DFT results

* CeRbPo₂ (P6₃/mmc, #194): r2SCAN+rVV10 cohesive energy 3.92 eV/atom, density 6.36 g/cm³, formation energy with spin-orbit coupling -1.306 eV/atom